Simulation summary

| crystal | functional | remark | Ec(top layer) - Ec(bottom layer) [eV] |
|---|---|---|---|
| bilayer with WTe₂ on top of WSeTe | r2SCAN+rVV10 with HSE06 band edges | - | -0.388 |
| bilayer with YOI on top of ZrS₂ | r2SCAN+rVV10 with HSE06 band edges | - | 2.60 |
| Mo0.75W0.25S2 on ZrS2 | r2SCAN+rVV10 with HSE06 band edges | - | 0.868 |
| HfNI on BiITe | r2SCAN+rVV10 with HSE06 band edges | - | 0.740 |
| bilayer with ZrSeS on top of MoSeTe | r2SCAN+rVV10 with HSE06 band edges | unreliable, as it has next to no gap | -1.32 |
| bilayer with phosphorene on top of CdI₂ | r2SCAN+rVV10 with HSE06 band edges | - | -0.285 |
| bilayer with MoS₂ on top of PtSTe | r2SCAN+rVV10 with HSE06 band edges | - | -0.294 |
| bilayer with WTe₂ on top of HfSe₂ | r2SCAN+rVV10 with HSE06 band edges | unreliable, as it has next to no gap | 1.067 |
| bilayer with WTe₂ on top of MoTeS | r2SCAN+rVV10 with HSE06 band edges | unreliable, as it has next to no gap | 1.01 |
| antimonene on WS2 | r2SCAN+rVV10 with HSE06 band edges | - | 0.373 |
| bilayer with SiH on top of WSe₂ | r2SCAN+rVV10 with HSE06 band edges | - | 0.891 |
| bilayer with In2Se3-tet on top of MoSe₂ | r2SCAN+rVV10 with HSE06 band edges | - | -0.164 |